Calculated properties

BaSrHf2O6 in P4/mmm by SevenNet-l3i5+D3(BJ) (machine-learned potential) → unit-cell volume 142.9 Å³, number of formula units Z 1, volume per atom 14.29 Å³
BaZn3In2O7 in P63mc by DFT (r2SCAN) → unit-cell volume 361.4 Å³, number of atoms in the cell 26, volume per atom 13.90 Å³
PbTl₄Te₃ in No. 140 by optB88-vdW → unit-cell volume 1073 Å³, number of atoms in the cell 32
Nb₅HfC₃N₃ in No. 156 by r2SCAN+SOC → unit-cell volume (12 atoms) 133.5 Å³